La2Ir4InGa3 (P-4m2), Tl substituting for In, 1 in 4 by HISS → D(E) averaged from about 0.4 eV below to about 0.4 eV above EF 0.331 states/eV per atom
rhombohedral At1 Bi1 Ra2 (R-3m) by r²SCAN+rVV10 → splitting of the top two valence bands 0.00 eV
Y2Pd6As3 (P-62m) by r2SCAN → absorption cross section per unit volume of a small sphere in water from 400 to 700 nm 19 μm²/μm³, absorption cross section per unit volume of a small sphere in water from 700 to 1350 nm 5.5 μm²/μm³
tetragonal I3 Li2 Tl1 (P-4m2), pressure: 4 GPa by r²SCAN+D4 (remark: without LO-TO splitting) → highest optical phonon frequency at Γ 430 cm^-1
rhombohedral Ba4 Br1 Cd4 Cl3 P4 (R3m) by r²SCAN+D3(BJ) (remark: doubtful: it includes the strain energy of another functional's geometry) → E_mix (ref. BaCdPCl and BaCdPBr, both R3m) 1.178 meV per atom
monoclinic Ca1 K2 O6 P2 (C2/m) by r2SCAN → density 2.83 g cm⁻³, ΔE vs. competing phases -7 meV per atom, E_coh 5.16 eV/atom
chalcopyrite AgAlS2, native Al interstitial, under the most favorable growth conditions for the defect by r²SCAN with HSE06 band edges → midgap formation energy 3.87 eV
trigonal Fr3 O6 Rb1 Te2 (P-3m1) by r²SCAN+SOC → r2SCAN+SOC band gap 3.74 eV
orthorhombic As2 Ca2 Cd1 (Cmc2_1), (130) face by r2SCAN → surface IP 3.7 eV
monoclinic C4 Hf6 Pt1 (C2/m) by r²SCAN+rVV10 → density 13.26 g cm⁻³, ΔE vs. competing phases 324 meV per atom, E_coh 7.77 eV/atom, density of states at the Fermi level 0.35 per eV per atom
trigonal As2 Be2 Ca1 (P-3m1), electrons by HSE06+SOC → 300 K Seebeck coefficient when doped to 1e+18 carriers per cubic centimeter -597 μV K⁻¹, 300 K Seebeck coefficient when doped to 1e+19 carriers per cubic centimeter -399 μV K⁻¹, 300 K Seebeck coefficient when doped to 1e+20 carriers per cubic centimeter -206 μV K⁻¹, 300 K Seebeck coefficient when doped to 1e+21 carriers per cubic centimeter -52 μV K⁻¹
monoclinic O20 Sn1 Ti9 (C2/m), electrons by r²SCAN+SOC → 900 K Seebeck coefficient when doped to 1e+18 carriers per cubic centimeter -825 μV K⁻¹, 900 K Seebeck coefficient when doped to 1e+19 carriers per cubic centimeter -627 μV K⁻¹, 900 K Seebeck coefficient when doped to 1e+20 carriers per cubic centimeter -429 μV K⁻¹, 900 K Seebeck coefficient when doped to 1e+21 carriers per cubic centimeter -231 μV K⁻¹
tetragonal Au8 Fe1 (I4/mmm) by r²SCAN+SOC → magneto-crystalline anisotropy energy density K_MCA 0.28 MJ/m³, E_MAE 0.27 meV per magnetic atom
tetragonal Nb1 Pt1 (P4/mmm) by PBEsol → formation energy -0.7 eV/atom
orthorhombic Ba1 Sn2 Te3 (Pmc2_1), neutral native Te interstitial, 24-site supercell, all Δμ = 0 relative to the elemental phases by PBEsol → formation energy 1.0 eV
TlAgThSe3 (Cmcm) by r²SCAN+rVV10 → gravimetric heat capacity at constant volume (298 K) 0.187 J/(g K)
tetragonal Ga4 Ge1 Pb4 S12 (P-42_1c) by revTPSS → formation energy -0.6 eV/atom
orthorhombic Sc3 Sn4 (Cmcm) by r2SCAN → average interband contribution to Im(ε) in the 800–2500 nm range 37
monoclinic As3 S6 Sc1 (P2_1/m), holes by HSE06+SOC → peak relaxation-time-normalized power factor at 300 K 6.4 ×10¹⁰ W/(m K² s), peak relaxation-time-normalized power factor at 600 K 11 ×10¹⁰ W/(m K² s), peak relaxation-time-normalized power factor at 900 K 13 ×10¹⁰ W/(m K² s)
trigonal Cl6 Rb1 Sr1 Tl1 (P-31c) by r²SCAN+rVV10 → closest Tl–Cl contact distance 2.61 Å, closest Sr–Cl contact distance 2.89 Å, closest Rb–Cl contact distance 3.23 Å
tetragonal Au1 Cu2 In1 Sn8 (I4/mmm) by SevenNet-l3i5 (machine-learned potential) → mean atomic volume 26 A^3/atom
Ba2CuTeO6 (P-1), (111) surface, ending in Ba over O by r2SCAN → sphere-integrated magnetisation of the outermost copper atoms 0.58 Bohr magnetons
rhombohedral Al2 Ca1 Te4 (R-3m) by r²SCAN+rVV10 → sliding energy barrier 1.64 meV/Å², sliding energy barrier (higher value if there are two interlayer gaps) 1.64 meV/Å²
triclinic C14H10O2N2Br2 (P-1) by r²SCAN+rVV10 → E_hull 337 meV per atom, E_coh 5.06 eV/atom, density 2.03 g cm⁻³